Simulation summary

r²SCAN+D3(BJ) gives WTiMoS6 (P3m1) a N(E) within ~0.2 eV of E_F of 0.183 states/eV per atom.
r²SCAN gives ScTaGe (P4/nmm) a free-carrier plasma frequency of 3.67 eV, an RMS Fermi velocity of 4.74 ×10⁵ m/s, a ρλ of 18.7 ×10⁻¹⁶ Ω m², a minimum plasma energy ħω_p of 2.50 eV, a maximum plasma frequency of 4.13 eV and a figure of merit ρλ along the optimal transport axis of 15.5 ×10⁻¹⁶ Ω m².
SCAN predicts that delafossite CuFeO2 (R-3m) has a theoretical band gap E_g of 0.22 eV. In the lab, it shows a band gap of 1.5 eV (delafossite, indirect, approximate).
rev-vdW-DF2 predicts that a neutral native lanthanum interstitial (La_{i}) in La3Pt4Zn4 (C2/m) (vs. pure elements, 33 atoms/cell) (remark: doubtful: it includes the strain energy of another functional's geometry) has a formation energy E_f of 2.13 eV.
r²SCAN predicts that Na2Si2S5 (Cmcm) has an average vibrational frequency of the sodium atoms of 111 cm⁻¹, an average vibrational frequency of the silicon atoms of 398 cm⁻¹ and an average vibrational frequency of the sulfur atoms of 245 cm⁻¹.
HSE predicts that omega-phase Ti has a lowest zone-center optical phonon frequency (negative if imaginary) of 119.1 cm⁻¹.
TM predicts that ScAuAg(110) (I4mm) (5.0 Å thick film) has a work function Φ of 4.00 eV.
r²SCAN+rVV10 predicts that Pm-3m BaSnO3(100) on P-4m2 InGaSb2(001) [zincblende (100)] has a separation work of 1.06 J m-2 and a shortest interfacial contact distance of 1.96 Å.